DFT results

Crystal	Symmetry	Method	Result
NaCdSe	No. 2	r²SCAN+rVV10	average Bader charge of Na 0.84 e; average Bader charge of Cd 0.33 e; average Bader charge of Se -1.17 e
Y2Ge2Bi	No. 127	r2SCAN	average Bader charge of Y 1.62 e; average Bader charge of Ge -1.28 e; average Bader charge of Bi -0.67 e